{"compound": "Co₃Mn₄(3-2-12) slab", "space_group": "#148", "system": "Co3Mn4-terminated, with Co3Mn4 beneath", "method": "r²SCAN", "E_surf [J/m2]": 2.3}
{"compound": "SnGeTe4", "space_group": "I-4", "method": "PBEsol", "average volume per atom [A^3/atom]": 34}